Simulation summary

When Zr3Yb4O12 [P1, #1] is calculated with DFT-r2SCAN, the O 2p orbital occupancy per atom is 4.9 and the O 2p-band center vs. VBM (occupied states) is -2.61 eV. We ran DFT-r2SCAN on Cs2Be3Se4 [Ibam] and found that its electron DOS mass m_de is 0.47 m_0, its effective density of states in the conduction band at 300 K is 8.2e+18 per cm³, its energy distance from the lowest conduction band to the next is 0.52 eV, its m_h is 1.4 m_0, its density of states effective mass of holes is 1.6 m_0 and its N_v at 300 K is 4.9e+19 per cm³.